Compound; Symmetry; Theory; Remark; Result; expt.
Pd3Au2In3; P63/mcm; r²SCAN; -; "energy above hull 86 meV/atom; cohesive energy 3.66 eV/atom; states at Fermi level 0.41 per eV per atom; unenhanced Sommerfeld coefficient 7.68 mJ/(mol K²); density 11.7 g/cm³; formation energy with spin-orbit coupling -0.368 eV/atom"; -
TiTaNb4; C2/m; r²SCAN; -; "energy above hull 30 meV/atom; cohesive energy 6.37 eV/atom; states at Fermi level 1.57 per eV per atom; unenhanced Sommerfeld coefficient 22.26 mJ/(mol K²); density 9.31 g/cm³; formation energy with spin-orbit coupling 0.026 eV/atom"; -
Rh14IrZn; Amm2; r²SCAN; -; "energy above hull 36 meV/atom; cohesive energy 5.32 eV/atom; states at Fermi level 1.22 per eV per atom; unenhanced Sommerfeld coefficient 46.1 mJ/(mol K²); density 12.82 g/cm³; formation energy with spin-orbit coupling -0.027 eV/atom"; -
Na4MgCdPb2; P-6m2; r²SCAN; -; "energy above hull 0.0 meV/atom; cohesive energy 1.84 eV/atom; states at Fermi level 0.05 per eV per atom; unenhanced Sommerfeld coefficient 0.88 mJ/(mol K²); density 4.68 g/cm³; formation energy with spin-orbit coupling -0.260 eV/atom"; -
Ca2MgPtAl3Ge2; Amm2; r²SCAN; -; "energy above hull 34 meV/atom; cohesive energy 4.06 eV/atom; states at Fermi level 0.29 per eV per atom; unenhanced Sommerfeld coefficient 6.12 mJ/(mol K²); density 5.04 g/cm³; formation energy with spin-orbit coupling -0.713 eV/atom"; -
Mg2NiZn2; Ibam; r²SCAN; -; "energy above hull 115 meV/atom; cohesive energy 2.32 eV/atom; states at Fermi level 0.28 per eV per atom; unenhanced Sommerfeld coefficient 3.25 mJ/(mol K²); density 4.90 g/cm³"; -
NbV2Ir3; P4/mmm; r²SCAN; -; "energy above hull 43 meV/atom; cohesive energy 6.77 eV/atom; states at Fermi level 0.78 per eV per atom; unenhanced Sommerfeld coefficient 11.04 mJ/(mol K²); density 14.78 g/cm³; formation energy with spin-orbit coupling -0.578 eV/atom"; -
PdSi2; Cmce; r²SCAN; -; "energy above hull 222 meV/atom; cohesive energy 4.60 eV/atom; states at Fermi level 0.33 per eV per atom; unenhanced Sommerfeld coefficient 2.31 mJ/(mol K²); density 5.83 g/cm³"; -
BaCrF7; P21/c; r²SCAN+U; -; "energy above hull 16 meV/atom; states at Fermi level 0.47 per eV per atom; unenhanced Sommerfeld coefficient 9.99 mJ/(mol K²); density 4.19 g/cm³"; -
ScMn11B; P1; r²SCAN; -; "energy above hull 128 meV/atom; cohesive energy 3.51 eV/atom; states at Fermi level 0.55 per eV per atom; unenhanced Sommerfeld coefficient 16.8 mJ/(mol K²); density 6.02 g/cm³"; -
Sc3AgZn8; R3m; r²SCAN; -; "energy above hull 25 meV/atom; cohesive energy 2.55 eV/atom; states at Fermi level 0.47 per eV per atom; unenhanced Sommerfeld coefficient 13.4 mJ/(mol K²); density 6.57 g/cm³"; -
La3Ga3Al2; Cmcm; r²SCAN; -; "energy above hull 41 meV/atom; cohesive energy 4.09 eV/atom; states at Fermi level 0.40 per eV per atom; unenhanced Sommerfeld coefficient 7.44 mJ/(mol K²); density 5.74 g/cm³"; -
TbPtGe; Pnma; r²SCAN; 4f levels left out; "energy above hull 9 meV/atom; states at Fermi level 0.41 per eV per atom; unenhanced Sommerfeld coefficient 2.91 mJ/(mol K²); density 12.15 g/cm³; formation energy with spin-orbit coupling -1.221 eV/atom"; -
La2MnPt6B; R-3m; r²SCAN; -; "energy above hull 70 meV/atom; cohesive energy 6.06 eV/atom; states at Fermi level 0.36 per eV per atom; unenhanced Sommerfeld coefficient 8.4 mJ/(mol K²); density 13.48 g/cm³; formation energy with spin-orbit coupling -0.890 eV/atom"; -
Ba2Ag5In5; Pmmm; r²SCAN; -; "energy above hull 89 meV/atom; cohesive energy 2.81 eV/atom; states at Fermi level 0.46 per eV per atom; unenhanced Sommerfeld coefficient 13.1 mJ/(mol K²); density 7.54 g/cm³"; -
PtBi2S; R-3m; r²SCAN; -; "energy above hull 134 meV/atom; cohesive energy 3.52 eV/atom; states at Fermi level 0.41 per eV per atom; unenhanced Sommerfeld coefficient 3.88 mJ/(mol K²); density 11.15 g/cm³; formation energy with spin-orbit coupling -0.120 eV/atom"; -
MnPt6Cu; Fm-3m; r²SCAN; -; "energy above hull 15 meV/atom; cohesive energy 5.46 eV/atom; states at Fermi level 0.83 per eV per atom; unenhanced Sommerfeld coefficient 15.68 mJ/(mol K²); density 18.2 g/cm³; formation energy with spin-orbit coupling -0.291 eV/atom"; -
Zr3NbPd12; P4/mmm; r²SCAN; -; "energy above hull 62 meV/atom; cohesive energy 5.23 eV/atom; states at Fermi level 0.39 per eV per atom; unenhanced Sommerfeld coefficient 14.7 mJ/(mol K²); density 10.76 g/cm³"; -
BaSr2CaCu; P4/mmm; r²SCAN; -; "energy above hull 67 meV/atom; cohesive energy 2.30 eV/atom; states at Fermi level 0.90 per eV per atom; unenhanced Sommerfeld coefficient 10.60 mJ/(mol K²); density 3.07 g/cm³"; -
Y2Pt4InSn3; P-4m2; r²SCAN; -; "energy above hull 119 meV/atom; cohesive energy 5.16 eV/atom; states at Fermi level 0.48 per eV per atom; unenhanced Sommerfeld coefficient 11.3 mJ/(mol K²); density 10.94 g/cm³; formation energy with spin-orbit coupling -0.817 eV/atom"; -
Zr8Cu3Ag; P4/mmm; r²SCAN; -; "energy above hull 0.0 meV/atom; cohesive energy 5.13 eV/atom; states at Fermi level 0.55 per eV per atom; unenhanced Sommerfeld coefficient 15.6 mJ/(mol K²); density 7.19 g/cm³"; -
BaLa4S5; C2/m; r²SCAN+rVV10; -; "energy above hull 27 meV/atom; cohesive energy 5.89 eV/atom; states at Fermi level 0.49 per eV per atom; unenhanced Sommerfeld coefficient 11.4 mJ/(mol K²); density 5.37 g/cm³"; -
SrNiAuGa2; P4/nmm; r²SCAN; -; "energy above hull 68 meV/atom; cohesive energy 3.64 eV/atom; states at Fermi level 0.46 per eV per atom; unenhanced Sommerfeld coefficient 5.45 mJ/(mol K²); density 8.19 g/cm³; formation energy with spin-orbit coupling -0.540 eV/atom"; -
HfTi3P4; P3m1; r²SCAN; -; "energy above hull 7 meV/atom; cohesive energy 5.58 eV/atom; states at Fermi level 0.37 per eV per atom; unenhanced Sommerfeld coefficient 6.96 mJ/(mol K²); density 5.74 g/cm³; formation energy with spin-orbit coupling -1.338 eV/atom"; -
CaLa8Ir4; C2/m; r²SCAN; -; "energy above hull 8 meV/atom; cohesive energy 5.39 eV/atom; states at Fermi level 0.78 per eV per atom; unenhanced Sommerfeld coefficient 23.9 mJ/(mol K²); density 6.97 g/cm³; formation energy with spin-orbit coupling -0.598 eV/atom"; -
Pd2Pt5Sn; Pbam; r²SCAN; -; "energy above hull 15 meV/atom; cohesive energy 5.21 eV/atom; states at Fermi level 0.78 per eV per atom; unenhanced Sommerfeld coefficient 14.64 mJ/(mol K²); density 17.33 g/cm³; formation energy with spin-orbit coupling -0.212 eV/atom"; -
Ba3Pd8Ag; R3m; r²SCAN; -; "energy above hull 51 meV/atom; cohesive energy 3.95 eV/atom; states at Fermi level 0.50 per eV per atom; unenhanced Sommerfeld coefficient 14.2 mJ/(mol K²); density 9.25 g/cm³"; -
Y2AsTe; P63/mmc; r²SCAN+rVV10; -; "energy above hull 0.0 meV/atom; cohesive energy 5.35 eV/atom; states at Fermi level 0.44 per eV per atom; unenhanced Sommerfeld coefficient 4.20 mJ/(mol K²); density 5.91 g/cm³; formation energy with spin-orbit coupling -1.783 eV/atom"; -
CaYRhGe2; C2/m; r²SCAN; -; "energy above hull 7 meV/atom; cohesive energy 4.81 eV/atom; states at Fermi level 0.41 per eV per atom; unenhanced Sommerfeld coefficient 4.85 mJ/(mol K²); density 5.95 g/cm³"; -
CaYMgZn; F-43m; r²SCAN; -; "energy above hull 96 meV/atom; cohesive energy 2.49 eV/atom; states at Fermi level 0.74 per eV per atom; unenhanced Sommerfeld coefficient 6.96 mJ/(mol K²); density 3.50 g/cm³"; -
Mn2SnS4; P2/m; r²SCAN; -; "energy above hull 106 meV/atom; cohesive energy 3.82 eV/atom; states at Fermi level 0.20 per eV per atom; unenhanced Sommerfeld coefficient 3.29 mJ/(mol K²); density 4.14 g/cm³; formation energy with spin-orbit coupling -0.742 eV/atom"; Mn2SnS4 (tetragonal): density = 4.15 g/cm³ (calculated from X-ray cell)
YNi3Ge2; C2/m; r²SCAN; -; "energy above hull 0.0 meV/atom; cohesive energy 4.93 eV/atom; states at Fermi level 0.50 per eV per atom; unenhanced Sommerfeld coefficient 7.02 mJ/(mol K²); density 7.69 g/cm³"; -